DFT results

Calculations on perovskite KMgF3 (Pm-3m) with r2SCAN with spin–orbit coupling yield a valence-band spin-orbit splitting ΔSO of 0.032 eV, a hole-band spin splitting of 0.00 meV, a valence-band spin-splitting constant of 0.00 eV Å, a CB spin splitting of 0.00 meV and a conduction band spin splitting parameter αc of 0.00 eV Å.

With r2SCAN with spin–orbit coupling, we obtain for BaAgTeBr (P4/nmm) a valence-band spin-orbit splitting ΔSO of 0.62 eV, a hole-band spin splitting of 0.00 meV, a valence-band spin-splitting constant of 0.00 eV Å, a CB spin splitting of 0.00 meV and a conduction band spin splitting parameter αc of 0.00 eV Å.

With r2SCAN with spin–orbit coupling, we obtain for the sodium strontium chloride Na₆SrCl₈ (Fm3̄m) a valence-band spin-orbit splitting ΔSO of 0.13 eV, a hole-band spin splitting of 0.00 meV, a valence-band spin-splitting constant of 0.00 eV Å, a CB spin splitting of 0.00 meV and a conduction band spin splitting parameter αc of 0.00 eV Å.

Calculations on the copper gallium aluminum telluride Cu₂GaAlTe₄ (I4̄2m) with r2SCAN with spin–orbit coupling yield a valence-band spin-orbit splitting ΔSO of 0.51 eV, a hole-band spin splitting of 0.00 meV, a valence-band spin-splitting constant of 0.09 eV Å, a CB spin splitting of 14 meV and a conduction band spin splitting parameter αc of 0.46 eV Å.

With r2SCAN with spin–orbit coupling, we obtain for BaSrCaMoO₆ (F4̄3m) a valence-band spin-orbit splitting ΔSO of 0.018 eV, a hole-band spin splitting of 0.00 meV and a CB spin splitting of 0.00 meV.

Calculations on 3C-silicon carbide (F4̄3m) with r2SCAN with spin–orbit coupling yield a valence-band spin-orbit splitting ΔSO of 0.014 eV, a hole-band spin splitting of 0.00 meV and a CB spin splitting of 0.00 meV.

With r2SCAN with spin–orbit coupling, we obtain for Ba₄Sb₆O₁₉ (I23) a valence-band spin-orbit splitting ΔSO of 0.038 eV, a hole-band spin splitting of 1 meV and a CB spin splitting of 0.00 meV.